Simulation summary

rhombohedral ordered Ba0.8Ca0.2Se in #166, [0001], [1-100] shear strain component = +1.12% | DFT-PBEsol | static dielectric constant κ: 13.7
monoclinic N6Zn in #5 | DFT-r2SCAN | static dielectric constant κ: 5.0
orthorhombic CaHf2O8Te in #65 | DFT-r2SCAN | static dielectric constant κ: 15.6
Ca2VO4 in I-42d | r2SCAN+U and HSE06 | static dielectric constant κ: 9.1
monoclinic FeMnO6Y2 in #14 | r2SCAN+U and HSE06 | static dielectric constant κ: 22.4
cubic Cs6OTe2 in #225 | DFT-PBEsol | static dielectric constant κ: 11.7
orthorhombic CrMg14O16Zn in #47 | r2SCAN+U and HSE06 | static dielectric constant κ: 10.7
orthorhombic CaO6SnTi2 in #38 | DFT-PBEsol | static dielectric constant κ: 21.7
tetragonal AsInS4 in #82 | DFT-PBEsol | static dielectric constant κ: 10.5
triclinic Ba3O6Sb2 in #2 | DFT-r2SCAN | static dielectric constant κ: 17.0
rhombohedral B4C | r2SCANh | static dielectric constant κ: 8.3 [measured: static permittivity = 10 (rhombohedral)]
Sr2SeH2 in I4/mmm, +4.5% shear strain between [110] and [001] | DFT-PBEsol | static dielectric constant κ: 12.9